First-principles data

## Co7(CO3)(P2O7)3 (P-1)
r²SCAN+U results
density ρ: 3.94 g/cm³
formation energy with respect to competing phases: 26 meV per atom